Calculations on Tl2Sr2NpO6 (space group C2/m) with r2SCAN yield a separation of the two highest valence bands in the VBM spin channel of 0.41 eV and an energy separation between the spin-up and spin-down valence-band maxima of 0.39 eV.
With r2SCAN+rVV10, we obtain for Na2ScNpTe4 (space group P2/m, monoclinic) a separation of the two highest valence bands in the VBM spin channel of 0.00 eV.
With r2SCAN+rVV10, we obtain for RbCrP2Se2S5 (space group C2) a separation of the two highest valence bands in the VBM spin channel of 0.03 eV.
Calculations on Ag3OsBr2F6 (space group C2/m, monoclinic) with r2SCAN yield a separation of the two highest valence bands in the VBM spin channel of 0.00 eV.